We ran r²SCAN+SOC on GaBa2AsP (100) (Pmmn) (8.6 Å film) and found that its computed minimum direct band gap is 1.227 eV. We ran r²SCAN on AgAu6Zn6 (P6/mmm) and found that its volume-specific absorption cross-section σ_abs/V of a small sphere in H₂O (400–700 nm) is 15 μm²/μm³ and its volume-specific absorption cross-section σ_abs/V of a small sphere in H₂O (700–1350 nm) is 2.9 μm²/μm³. When ZnBa3O4 (Cmmm) is calculated with GW (G0W0@r²SCAN), the computed bandgap energy is 2.72 eV. When CoNb5 (P2/m) is calculated with vdW-DF3-opt2, the density of states within about 0.4 eV of the Fermi energy is 1.026 states/eV per atom.